DFT results

compound  space group  theory  static dielectric constant ε$_0$
Y2MgS4  Cmc21  r2SCAN  17
KNa$_4$CuO$_2$Se  P4/mmm  r2SCAN  7